First-principles data

* trigonal lead mercury sulfide PbHg5S6 (space group P3m1, No. 156): GGA-PBEsol (remark: doubtful) mean distance to the nearest neighbour 2.565 Å, lattice constant c 21.21 Å
* monoclinic hafnium titanium selenide HfTiSe4 (space group C2/m, No. 12), 2D sheet, 1 layer: r2SCAN+D3(BJ) mean distance to the nearest neighbour 2.588 Å, height between the outermost atoms 3.112 Å, lattice constant a 3.658 Å, lattice constant b 6.331 Å
* tetragonal samarium nickel silicide SmNi2Si2(100) surface (space group I4/mmm, No. 139), 7.9 Å film: GGA-PBEsol mean distance to the nearest neighbour 2.384 Å, distance between the film's outermost nuclei 6.066 Å, shortest distance between two atoms 2.219 Å
* monoclinic W5Mo4 intermetallic (space group C2/m, No. 12), (100) slab, 14.1 Å film: r2SCAN meta-GGA mean distance to the nearest neighbour 2.678 Å, distance between the film's outermost nuclei 12.32 Å, shortest distance between two atoms 2.606 Å